Simulation summary

GW (G0W0@r²SCAN) gives SrZnAsF (P4/nmm, #129) a renormalisation factor Z at the valence-band maximum of 0.78, a quasi-particle pole strength at the conduction band bottom of 0.80, a calculated band gap including spin-orbit coupling of 1.76 eV and a calculated min. direct gap (incl. SOC) of 1.76 eV.
GW (G0W0@r²SCAN) gives ErPtSb (F-43m, #216) a renormalisation factor Z at the valence-band maximum of 0.76 and a quasi-particle pole strength at the conduction band bottom of 0.77.